Calculated properties

Within PET-OMat-S (machine-learned potential), B4 Ga1 P5 (Cm, monoclinic) is found to have a unit cell volume of 265.0 Å³ and a number of formula units Z of 2.